{"formula": "BaCO3", "sg": "P63/mmc", "xc": "MACE-MPA-0 (machine-learned potential)", "conventional cell volume [Å³]": 146.2, "number of atoms in the cell": 10}